Computed values

Compound & Space group & Case & Theory & Remark & Result \\
\hline
Ba2PtCuBiSb & P-6m2 & m/n superlattice, m = 1, n = 1 & DFT (PBEsol) & - & atomic volume 29.3 A^3/atom \\
NaAgZnF4 & Imma & native fluorine interstitial (F_{i}) & r²SCAN with HSE06 band edges & Its formation energy is below zero at every Fermi level, so either the crystal takes up this defect in bulk, or a competing phase that would limit it isn't listed & number of unpaired electrons per defect of charge 0 1; number of unpaired electrons per defect of charge -1 0.00 \\